At the GGA-PBEsol level, Sr$_2$MgReO$_6$ (space group Fm-3m, #225) (remark: doubtful) shows a unit cell volume (Z = 4) of 489.0 Å³.
At the MACE-MPA-0 (machine-learned potential) level, VNbCN (space group Pm, #6) shows a unit-cell volume of 82.21 Å³ and a number of atoms in the cell of 8.